First-principles data

compound  space group  functional  result  experimental value
H$_{2}$SeO$_{2}$Cl$_{2}$  #1  r²SCAN+D4  density 2.50 g/cm³; energy above competing phases 35 meV/atom  -
TiCsI$_{3}$  #194  r²SCAN+rVV10  density 4.80 g/cm³; energy above competing phases -38 meV/atom; cohesive energy 3.32 eV/atom  -
NaMgAs  P4/nmm  revPBE+D3(BJ)  lowest optical phonon at the zone centre (negative if imaginary) 108.0 cm⁻¹  -
CoTaO₄  I4₁md, No. 109  r²SCAN+U  magnetisation 0.00 T; lead of parallel spins over the best other order -73.6 meV per magnetic atom  -
vanadium(III) oxyfluoride (VOF)  #40  r²SCAN+rVV10  volume 11 Å³ per atom  -
PtLi$_{2}$NaH$_{3}$  #123  GGA-PBEsol  magnetic moment 0.0 μB per atom  -
MoVSi  #216  PET-OMat-S (machine-learned potential)  lowest optical phonon at the zone centre (negative if imaginary) 160.7 cm⁻¹  -
Nb2CSe2  R-3m  r²SCAN+rVV10  volume 17 Å³ per atom  -
Li$_{2}$Mn$_{2}$S$_{3}$O$_{12}$  #42  r²SCAN  density 3.15 g/cm³; energy above competing phases 19 meV/atom; cohesive energy 4.59 eV/atom  -
C15 Fe$_{2}$Y  -  r²SCAN  largest atomic moment 2.58 μB; magnetisation 0.86 T; size of the spin polarisation at Fermi level 75 %; lead of parallel spins over the best other order 54.1 meV per magnetic atom  ordered moment 1.77 μB (cubic, for Fe, from net magnetization and neutron Y moment), saturation moment per atom 0.967 μB (cubic, magnetization)
ZnInGa2Sn  I4mm  r²SCAN  volume 22 Å³ per atom  -
CuLuSrTe$_{3}$  #63  r²SCAN+rVV10  formation energy -1.4 eV per atom  -